First-principles data

Crystal; Space group; Case; Method; Remark; Result
tetragonal InAlN2; I-42d; Al-site Mg; HSE06; -; "(0/−) acceptor level above the valence band 0.54 eV; (0/−) acceptor level below the conduction band 2.00 eV"
monoclinic VWP4; Cm; -; r2SCAN; -; "bare plasma frequency ωpl 2.70 eV; rms Fermi velocity ⟨v_F²⟩^(1/2) 3.56 ×10⁵ m/s; interconnect figure of merit ρλ 26.2 ×10⁻¹⁶ Ω m²; smallest intraband plasma frequency 1.92 eV; maximum plasma energy ħω_p 3.67 eV; best-axis ρλ 15.9 ×10⁻¹⁶ Ω m²"
monoclinic ZnMnSi2O6; C2/c; -; r2SCAN+U; -; "energy above the convex hull 11 meV/atom; ρ 3.92 g/cc"
Mn3Co4Sb; I4/mmm; -; r2SCAN + spin-orbit coupling; -; spin magnetization 1.65 T
rhombohedral K4La3PuS8; R-3m; -; r2SCAN+rVV10; -; "magnitude of the Pu spin magnetic moment with spin-orbit coupling 4.57 μB; total spin moment (SOC included) 4.85 μB per formula unit"
monoclinic Ba2Cu2PtO6; Cm; -; r2SCAN + spin-orbit coupling; -; "Pt orbital moment for magnetization along the b axis 0.011 μB; μ_orb of Pt (spins ∥ [1 0 0.22]) -0.007 μB"
rhombohedral HfZr (01-15) surface; R-3m; -; r2SCAN+D4; -; E_vac − EF 3.81 eV
a-Si0.65Ba0.35O0.58N0.71; -; -; r2SCAN+rVV10; "a learned potential made the glass; this method failed its lab check; its conductivities tend to be low"; harmonic (Allen-Feldman) thermal conductivity at 600 K 0.704 W m⁻¹ K⁻¹
monoclinic CaCoPoO5; C2/c; -; HSE06; -; calculated band gap 0.87 eV
orthorhombic ScCoIn; Cmcm; -; r2SCAN + spin-orbit coupling; -; "Co orbital moment for magnetization along the c axis 0.065 μB; Co orbital moment for magnetization along the a axis 0.058 μB"
orthorhombic La4Au3Al; Pmm2; -; r2SCAN; -; calculated band gap including spin-orbit coupling 0.00 eV
Cs2LiLuCl6; Fm-3m; -; r2SCAN+rVV10; -; "highest lattice vibrational frequency 298 cm⁻¹; mean phonon frequency 134 cm⁻¹; Debye temperature ΘD based on the mean phonon frequency ⟨ω⟩ 258 K; largest phonon DOS gap 51 cm⁻¹; vibrational zero-point energy 25.0 meV/atom; specific isochoric heat capacity cv at T = 298 K 0.361 J/(g K)"